Simulation summary

Sc₄As₃Te (Cmmm, #65); r2SCAN meta-GGA; net magnetic moment 0.00 μB/formula unit
TlMo3Re3Te6Se2 (R3); r2SCAN+rVV10; net magnetic moment 0.00 μB/formula unit